r2SCAN with spin–orbit coupling run on LuCuSn (P6₃mc, No. 186), CB electrons (remark: The undoped crystal's own electrons and holes change the coefficient by 10 μV/K or more up to 10²¹ per cm³ at 300 K, up to 10²¹ at 600 K and up to 10²¹ at 900 K, and the second set's often at heavier doping and lower temperature too. Those values hang on the overlap, and on giving electrons and holes the same relaxation time. r2SCAN can close a real gap. HSE06 gives these bands no gap) finished: Seebeck coefficient at 900 K (doping 1e+18 per cm³) = -29 μV/K, Seebeck coefficient at 900 K (doping 1e+19 per cm³) = -29 μV/K, Seebeck coefficient at 900 K (doping 1e+20 per cm³) = -30 μV/K, Seebeck coefficient at 900 K (doping 1e+21 per cm³) = -31 μV/K
MACE-MPA-0 (machine-learned potential) run on TiPdSi (P-62m) finished: lowest optical phonon at the zone centre (negative if imaginary) = 104.2 cm⁻¹